Simulation summary

[r²SCAN shifted to the HSE06 gap] Na2LiAuSe2 in Ibam, #72: long-wavelength index of refraction = 2.18, electronic part of the relative permittivity (εel) = 4.75, real refractive index (589 nm) = 2.30, long-wavelength Δn = 0.190, refractive-index anisotropy at 589 nm = 0.220, Abbe value = 13